r2SCAN run on GaAl4As2Bi3 (I-4m2) finished: cell volume V (20 atoms) = 562.5 Å³
PBEsol run on orthorhombic GaAl2P2Sb (Imm2) finished: cell volume = 274.6 Å³, number of atoms in the cell = 12
vdW-DF3-opt2 run on tetragonal Rh2TiSn (I4/mmm) finished: unit cell volume (8 atoms) = 124.1 Å³
PBE run on trigonal VW3CN3 (P3m1) finished: conventional cell volume (Z = 1) = 80.70 Å³
HSE06 run on monoclinic TlY2Cl7 (Cm) finished: volume of the unit cell (Z = 2) = 611.8 Å³
r2SCAN+rVV10 run on orthorhombic KNbO2F2 (Cmc21) finished: unit-cell volume (Z = 4) = 357.1 Å³
r2SCAN run on hexagonal NbMoN2 (P63/mmc) finished: volume of the conventional unit cell = 83.36 Å³, number of atoms in the cell = 8
HSE06 run on monoclinic ScIn3Ga4O12 (C2/m) finished: cell volume = 454.5 Å³, number of formula units Z = 2, volume per atom = 11.36 Å³
r2SCAN+U+rVV10 run on orthorhombic Be2MnO3 (Cmc21) finished: unit cell volume (24 atoms) = 203.5 Å³
PET-MAD-S 1.6 (machine-learned potential) run on brownmillerite Ba2In2O5 finished: cell volume (Z = 4) = 613.5 Å³, volume per atom = 17.04 Å³
TM run on hexagonal TiGe (P63/mmc) finished: volume of the conventional unit cell (Z = 2) = 70.14 Å³
LDA run on D022 TiAl3 (I4/mmm) finished: volume of the conventional unit cell = 120.0 Å³, number of formula units Z = 2, volume per atom = 15.00 Å³
PET-OMAD-S (machine-learned potential) run on SrMgSi (Pnma) finished: volume of the conventional unit cell (Z = 4) = 295.9 Å³
PET-OMat-S (machine-learned potential) run on orthorhombic PdReS4 (Imma) finished: volume of the conventional unit cell (24 atoms) = 478.5 Å³
HSE12 run on tetragonal TiNi4S4 (I-42m) finished: unit cell volume (Z = 2) = 278.0 Å³
r2SCAN run on cubic PuIn3 (Pm-3m) finished: conventional cell volume (4 atoms) = 99.73 Å³, volume per atom = 24.93 Å³